Calculated properties

1. Rb$_6$NbI$_{12}$ in R$\bar{3}$: r²SCAN+rVV10 energy above the convex hull 142 meV atom⁻¹, atomisation energy per atom 2.65 eV atom⁻¹, density of states at the Fermi energy 0.76 per eV per atom, γ$_{bare}$ 34.0 mJ/(mol K²), crystal density 3.44 g/cm^3, E$_{form}$ (SOC) -1.107 eV atom⁻¹